GaScIn2N4 (Cm), +2% biaxial strain in the (100) plane; PBEsol; lowest optical phonon at the zone centre (negative if imaginary): 56.72 cm⁻¹
In6AlAs6Sb (R3m); PBEsol; lowest optical phonon at the zone centre (negative if imaginary): 23.27 cm⁻¹; mean lattice thermal conductivity at 300 K: 9.931 W/(m K); lattice thermal conductivity across the c axis at 300 K: 10.93 W/(m K); lattice thermal conductivity along the c axis at 300 K: 7.932 W/(m K); mean lattice thermal conductivity at 300 K with a single isotope of each element: 9.952 W/(m K)
Ga3AlP2Sb2 (Pmm2); MACE-MPA-0 (machine-learned potential); lowest optical phonon at the zone centre (negative if imaginary): 55.95 cm⁻¹
TaTi2Mo5 (I4/mmm); PBEsol; lowest optical phonon at the zone centre (negative if imaginary): 130.5 cm⁻¹
WGa2 (Cmcm); HSE06; lowest optical phonon at the zone centre (negative if imaginary): 102.2 cm⁻¹
AlPO4 (P2_1), (001) in-plane biaxial strain of -2.4%; HISS; lowest optical phonon at the zone centre (negative if imaginary): 46.29 cm⁻¹
SrLa2YRu (P4/mmm); PBEsol; lowest optical phonon at the zone centre (negative if imaginary): 15.66 cm⁻¹
MgTaNi2 (P4/mmm); HSE06; lowest optical phonon at the zone centre (negative if imaginary): 138.5 cm⁻¹
NbRuNiAl (I-4m2); HSE03+SOC; lowest optical phonon at the zone centre (negative if imaginary): 154.6 cm⁻¹
WAl (P4/mmm); HSEsol; lowest optical phonon at the zone centre (negative if imaginary): 195.9 cm⁻¹
V3Pd2 (I4/mmm), lattice parameters set to V3Au2 values; PBEsol; lowest optical phonon at the zone centre (negative if imaginary): 88.15 cm⁻¹
hexagonal diamond Sn, (0001) biaxial strain, ε∥ = -1.5%, ε⊥ = 0; WC; lowest optical phonon at the zone centre (negative if imaginary): 29.67 cm⁻¹